According to r2SCAN meta-GGA, Rb3Dy2ErO6 (C2/m) has a unit cell volume (24 atoms) of 405.4 Å³.
At the r2SCAN+rVV10 level, InGaTe (P3m1) shows a unit cell volume of 80.37 Å³ and a number of atoms in the cell of 3.
At the r2SCAN meta-GGA level, YMgIn3SnN6 (P3) shows a unit cell volume of 184.8 Å³ and a number of formula units Z of 1.
According to rVV10, CdSnS2 (P-6m2) has a unit cell volume of 249.7 Å³ and a number of formula units Z of 2.
According to r2SCAN+U, YCoMnO5 (C2/c) has a unit cell volume of 711.7 Å³ and a number of formula units Z of 8.
At the r2SCAN meta-GGA level, CdHg4Se3Te2 (Cm) shows a unit cell volume of 634.8 Å³, a number of atoms in the cell of 20 and a volume per atom of 31.74 Å³.
At the r2SCAN meta-GGA level, Fe2RuNi2Cu (C2) (remark: doubtful) shows a unit cell volume of 141.4 Å³, a number of formula units Z of 2 and a volume per atom of 11.78 Å³.
At the r2SCANh level, HoVO4 (I41/amd) shows a unit cell volume (24 atoms) of 312.0 Å³.
According to DFT (PBEsol), Y3PdNiCuSi3 (P-6) has a unit cell volume of 154.8 Å³ and a number of atoms in the cell of 9.
At the EAM (force field) level, C16 Zr2Ni (I4/mcm) shows a unit cell volume (Z = 4) of 213.4 Å³.
According to DFT-LDA, stannite copper zinc tin sulphide has a unit cell volume of 303.2 Å³ and a number of formula units Z of 2.
At the DFT (PBEsol) level, ordered CdSe0.5S0.5 (Cm) shows a unit cell volume of 423.7 Å³, a number of atoms in the cell of 16 and a volume per atom of 26.48 Å³.